According to PBEsol+DMFT, tetragonal CaFeIrGe2 (I-4m2) has an electronic heat capacity coefficient γ of 16.935 mJ/(mol K²).

According to r²SCAN+rVV10, Ba4IrAuI2 (P2/m) has an energy above hull of 21 meV/atom, a cohesive energy of 3.97 eV/atom, a states at Fermi level of 0.69 per eV per atom, an unenhanced Sommerfeld coefficient of 12.96 mJ/(mol K²), a density of 6.41 g/cm³ and a formation energy with spin-orbit coupling of -1.045 eV/atom.

When TaAl3 (I4/mmm) is measured, the cohesive energy is 4.79 eV per atom (DO22, derived from heat of formation), the density is 6.9 g/cm³ and the formation enthalpy is -95.3 kJ/mol (298 K, Knudsen effusion mass spectrometry). At the r2SCAN meta-GGA level, D022 TaAl3 shows an energy above hull of 0.0 meV/atom, a cohesive energy of 5.05 eV/atom, a states at Fermi level of 0.16 per eV per atom, an unenhanced Sommerfeld coefficient of 1.48 mJ/(mol K²), a density of 6.95 g/cm³ and a formation energy with spin-orbit coupling of -0.365 eV/atom.

At the r2SCAN meta-GGA level, orthorhombic BaSr2RhO5 (Immm) shows an isochoric heat capacity (50 K) of 39.6 J/(mol K), an isochoric heat capacity (100 K) of 95.4 J/(mol K), an isochoric heat capacity (200 K) of 161.1 J/(mol K), an isochoric heat capacity (298 K) of 189.0 J/(mol K), an isochoric heat capacity (600 K) of 214.2 J/(mol K) and an isochoric heat capacity (1000 K) of 220.5 J/(mol K).

According to PBEsol+DMFT, Co4PdAl5 (P4/mmm) has an electronic heat capacity coefficient γ of 9.26 mJ/(mol K²).

At the r2SCAN meta-GGA level, NiTeSe3 (C2/m) shows an energy above hull of 129 meV/atom, a cohesive energy of 2.97 eV/atom, a states at Fermi level of 0.43 per eV per atom, an unenhanced Sommerfeld coefficient of 5.10 mJ/(mol K²), a density of 5.85 g/cm³ and a formation energy with spin-orbit coupling of -0.071 eV/atom.

According to r2SCAN meta-GGA, CuAl with 4/10 substitution of Al atoms by Zn has a volume change on forming from the elements of 0.963 %, a heat of formation of -0.191 eV/atom and an energy above competing phases of 0.0091 eV/atom.

At the r2SCAN meta-GGA level, rhombohedral K2PuPd3H12 (R-3m) shows an energy above hull of 45 meV/atom, a cohesive energy of 2.77 eV/atom, a states at Fermi level of 0.18 per eV per atom, an unenhanced Sommerfeld coefficient of 7.7 mJ/(mol K²), a density of 5.23 g/cm³ and a formation energy with spin-orbit coupling of -0.254 eV/atom.

At the r²SCAN+rVV10 level, tetragonal BaAlBi2 (P4/nmm) shows an energy above hull of 98 meV/atom, a cohesive energy of 3.28 eV/atom, a states at Fermi level of 0.41 per eV per atom, an unenhanced Sommerfeld coefficient of 3.88 mJ/(mol K²), a density of 6.97 g/cm³ and a formation energy with spin-orbit coupling of -0.513 eV/atom.

According to r²SCAN+rVV10, monoclinic AgSn2As3 (Cc) has an energy above hull of 39 meV/atom, a cohesive energy of 3.24 eV/atom, a states at Fermi level of 0.015 per eV per atom, an unenhanced Sommerfeld coefficient of 0.24 mJ/(mol K²), a density of 5.77 g/cm³ and a formation energy with spin-orbit coupling of -0.026 eV/atom.

According to r²SCAN+rVV10, monoclinic La4RhTe2Se (P2/m) has an energy above hull of 33 meV/atom, a cohesive energy of 5.46 eV/atom, a states at Fermi level of 0.72 per eV per atom, an unenhanced Sommerfeld coefficient of 13.52 mJ/(mol K²), a density of 6.69 g/cm³ and a formation energy with spin-orbit coupling of -1.648 eV/atom.

At the r2SCAN meta-GGA level, Hf4Zn2In5 (P2/m) shows a cohesive energy of 3.93 eV/atom, a states at Fermi level of 0.26 per eV per atom, an unenhanced Sommerfeld coefficient of 6.8 mJ/(mol K²), a density of 10.52 g/cm³ and a formation energy with spin-orbit coupling of -0.262 eV/atom.

According to r2SCAN meta-GGA, BaAu5In2 (Pnma) has an energy above hull of 0.0 meV/atom, a cohesive energy of 3.49 eV/atom, a states at Fermi level of 0.35 per eV per atom, an unenhanced Sommerfeld coefficient of 6.56 mJ/(mol K²), a density of 12.24 g/cm³ and a formation energy with spin-orbit coupling of -0.491 eV/atom.

At the r2SCAN meta-GGA level, rhombohedral Hf3Pd2Zn7 (R-3m) shows an energy above hull of 52 meV/atom, a cohesive energy of 3.48 eV/atom, a states at Fermi level of 0.53 per eV per atom, an unenhanced Sommerfeld coefficient of 15.0 mJ/(mol K²), a density of 10.52 g/cm³ and a formation energy with spin-orbit coupling of -0.349 eV/atom.

In experiments on RhHf (phase not stated), the Sommerfeld coefficient is 2.5 mJ/(mol K²) (annealed 2 h at 1300 °C, low-temperature specific heat). At the PBEsol+DMFT level, CsCl-type RhHf shows an electronic heat capacity coefficient γ of 4.338 mJ/(mol K²).

According to PBEsol+DMFT, tetragonal Ti3Al (I4/mmm) (in the Ti3In lattice) has an electronic heat capacity coefficient γ of 13.612 mJ/(mol K²).

At the r2SCAN meta-GGA level, hexagonal V4NiAuC2 (P-6m2) shows an energy above hull of 83 meV/atom, a cohesive energy of 5.63 eV/atom, a states at Fermi level of 0.61 per eV per atom, an unenhanced Sommerfeld coefficient of 11.52 mJ/(mol K²), a density of 8.66 g/cm³ and a formation energy with spin-orbit coupling of -0.390 eV/atom.

According to PBEsol+DMFT, the (100) surface of ErFe2B2 (I4/mmm) (7.1 Å film) has an electronic heat capacity coefficient γ of 40.140 mJ/(mol K²).

At the PBEsol+DMFT level, triclinic CrFeCo4 (P-1) shows an electronic heat capacity coefficient γ of 27.624 mJ/(mol K²).

According to r2SCAN meta-GGA, PtSi2 (Pnnm) has a vibrational entropy (50 K) of 6.6 J/(mol K), a vibrational entropy (100 K) of 22.8 J/(mol K), a vibrational entropy (200 K) of 55.2 J/(mol K), a vibrational entropy (298 K) of 79.8 J/(mol K), a vibrational entropy (600 K) of 128.7 J/(mol K) and a vibrational entropy (1000 K) of 166.2 J/(mol K).

According to PET-OMAD-S (machine-learned potential), tetragonal KLiS (P4/nmm) has a mean linear thermal expansion coefficient at 300 K of 27.63 10⁻⁶/K, a mean Grüneisen parameter at 300 K of 1.346, a heat capacity at constant pressure at 300 K of 70.20 J/(mol K) and an entropy at 298.15 K of 88.32 J/(mol K).

At the r2SCAN meta-GGA level, hexagonal ordered Ti2Ge0.5Si0.5C (P-6m2) shows an energy above hull of 38 meV/atom, a cohesive energy of 6.19 eV/atom, a states at Fermi level of 0.37 per eV per atom, an unenhanced Sommerfeld coefficient of 3.52 mJ/(mol K²) and a density of 5.02 g/cm³.

According to r2SCAN meta-GGA, rhombohedral Zr2Pd3Au3 (R32) has an energy above hull of 38 meV/atom, a cohesive energy of 4.92 eV/atom, a states at Fermi level of 0.36 per eV per atom, an unenhanced Sommerfeld coefficient of 6.80 mJ/(mol K²), a density of 12.99 g/cm³ and a formation energy with spin-orbit coupling of -0.684 eV/atom.

According to r²SCAN+rVV10, C2H8Li2N8O8 (C2/c) has an isochoric heat capacity (50 K) of 59 J/(mol K), an isochoric heat capacity (100 K) of 148 J/(mol K), an isochoric heat capacity (200 K) of 269 J/(mol K), an isochoric heat capacity (298 K) of 353 J/(mol K), an isochoric heat capacity (600 K) of 501 J/(mol K) and an isochoric heat capacity (1000 K) of 585 J/(mol K).